DFT (r2SCAN) predicts that ZrZn2 on ZnO(10-10) has a specific interfacial energy of -0.51 J m⁻².
DFT (r2SCAN) gives Sn on AlGaN2(0001) a specific interfacial energy of 1.29 J m⁻².
DFT (r2SCAN) gives ScGa3 on Si(110) a specific interfacial energy of 0.57 J m⁻².
DFT (r2SCAN) predicts that ZrSi on ZnSe(110) has a specific interfacial energy of -0.48 J m⁻².
DFT (r2SCAN) gives the Si(001)–PdIn interface a specific interfacial energy of 0.60 J m⁻².
DFT (r2SCAN) gives the c-BN(001)–ZrGa interface a specific interfacial energy of 3.51 J m⁻².
DFT (r2SCAN) predicts that the N-terminated diamond(001)–Re interface has a specific interfacial energy of 3.61 J m⁻².
DFT (r2SCAN) gives the Ge(111)–VP interface a specific interfacial energy of 1.64 J m⁻².
DFT (r2SCAN) predicts that the Si(111)–WIr3 interface has a specific interfacial energy of -0.09 J m⁻².
DFT (r2SCAN) gives the CdZnTe2(001)–ScB2 interface a specific interfacial energy of 1.05 J m⁻².
DFT (r2SCAN) gives the Si(110)–ErSi interface, with interfacial Ba a specific interfacial energy of 0.82 J m⁻².
DFT (r2SCAN) gives Y3Si5 on GaP(001) a specific interfacial energy of 0.263 J m⁻².